Simulation summary

When Ba2Ni3PdP8 (P-4m2) is calculated with r2SCAN, the density is 5.276 g/cm³, the mean distance to the nearest neighbour is 2.367 Å, the lattice constant a is 6.575 Å, the lattice constant c is 5.860 Å, the mean distance from Pd to its 4 nearest neighbours is 2.355 Å and the mean distance from Ni to its 4 nearest neighbours is 2.215 Å.

We ran r²SCAN+rVV10 on TaOAt2 (C2/m) and found that its density is 8.99 g/cm³ and its formation energy with spin-orbit coupling is -1.188 eV/atom.

We ran r2SCAN on Zr4N5 (I4/m) and found that its density is 6.15 g/cm³, its energy above competing phases is 56 meV/atom, its cohesive energy is 6.98 eV/atom and its states at Fermi level is 0.19 per eV per atom.

When Ca2Mg3CdNiS7 (R-3m) is calculated with r2SCAN, the density is 3.44 g/cm³, the energy above competing phases is 73 meV/atom and the cohesive energy is 4.08 eV/atom.